In6AlGaAs6P2 (I4/mmm); HSE06 (remark: doubtful: it includes the strain energy of another functional's geometry); energy relative to the composition-weighted average of In$_3$GaAs$_3$P and In$_3$AlAs$_3$P in their P4/mmm forms 0.860 meV per atom